We ran r²SCAN on Ga3Ge in Fm-3m and found that its energy above hull is 270 meV/atom, its cohesive energy is 2.83 eV/atom, its states at Fermi level is 0.43 per eV per atom, its unenhanced Sommerfeld coefficient is 4.08 mJ/(mol K²) and its density is 6.38 g/cm³.
We ran r²SCAN on FeMo2W8 in C2/m and found that its energy above hull is 73 meV/atom, its cohesive energy is 7.17 eV/atom, its states at Fermi level is 0.41 per eV per atom, its unenhanced Sommerfeld coefficient is 10.7 mJ/(mol K²), its density is 16.69 g/cm³ and its formation energy with spin-orbit coupling is 0.077 eV/atom.
We ran r²SCAN on Cu10Al3 in P63/m and found that its energy above hull is 0.0 meV/atom, its cohesive energy is 4.01 eV/atom, its states at Fermi level is 0.31 per eV per atom, its unenhanced Sommerfeld coefficient is 9.5 mJ/(mol K²) and its density is 7.63 g/cm³.
We ran r²SCAN on Sr2Pt4Sn3Si in P-4m2 and found that its energy above hull is 71 meV/atom, its cohesive energy is 4.90 eV/atom, its states at Fermi level is 0.41 per eV per atom, its unenhanced Sommerfeld coefficient is 9.7 mJ/(mol K²), its density is 10.07 g/cm³ and its formation energy with spin-orbit coupling is -0.800 eV/atom.
When In5MgSc4 in P4/mmm is calculated with r²SCAN, the energy above hull is 51 meV/atom, the cohesive energy is 3.44 eV/atom, the states at Fermi level is 0.60 per eV per atom, the unenhanced Sommerfeld coefficient is 14.1 mJ/(mol K²) and the density is 5.79 g/cm³.
We ran r²SCAN on Pd9NbHf2 in P4/mmm and found that its energy above hull is 67 meV/atom, its cohesive energy is 5.34 eV/atom, its states at Fermi level is 0.38 per eV per atom, its unenhanced Sommerfeld coefficient is 10.9 mJ/(mol K²), its density is 12.43 g/cm³ and its formation energy with spin-orbit coupling is -0.667 eV/atom.
We ran r²SCAN on Ga3NiMg3 in C2/m and found that its energy above hull is 33 meV/atom, its cohesive energy is 2.84 eV/atom, its states at Fermi level is 0.33 per eV per atom, its unenhanced Sommerfeld coefficient is 5.46 mJ/(mol K²) and its density is 4.53 g/cm³.
We ran r²SCAN on TiVCP in P-6m2 and found that its energy above hull is 0.0 meV/atom, its cohesive energy is 6.06 eV/atom, its states at Fermi level is 0.33 per eV per atom, its unenhanced Sommerfeld coefficient is 3.08 mJ/(mol K²) and its density is 5.01 g/cm³.
We ran r²SCAN on Ga4Pd2IrBa in R-3m and found that its energy above hull is 81 meV/atom, its cohesive energy is 4.17 eV/atom, its states at Fermi level is 0.45 per eV per atom, its unenhanced Sommerfeld coefficient is 8.48 mJ/(mol K²), its density is 8.78 g/cm³ and its formation energy with spin-orbit coupling is -0.568 eV/atom.
We ran r²SCAN on hcp erbium metal (Er) and found that its energy above hull is 0.0 meV/atom, its states at Fermi level is 0.85 per eV per atom, its unenhanced Sommerfeld coefficient is 2.01 mJ/(mol K²), its density is 8.92 g/cm³ and its net moment without 4f moments is 0.59 μB per formula unit. When Er (P63/mmc) is measured, the Sommerfeld coefficient is 8.7 mJ/(mol K²) and the density is 9051 kg/m³ (hcp, 293 K).
We ran r2SCAN+rVV10 on La8Sb4Te3 in C2/m and found that its energy above hull is 75 meV/atom, its cohesive energy is 5.03 eV/atom, its states at Fermi level is 0.54 per eV per atom, its unenhanced Sommerfeld coefficient is 19.2 mJ/(mol K²), its density is 6.11 g/cm³ and its formation energy with spin-orbit coupling is -1.524 eV/atom.
When Fe2La3O10 in C2/m is calculated with r2SCAN+U, the energy above hull is 134 meV/atom, the states at Fermi level is 0.22 per eV per atom, the unenhanced Sommerfeld coefficient is 7.8 mJ/(mol K²) and the density is 5.94 g/cm³.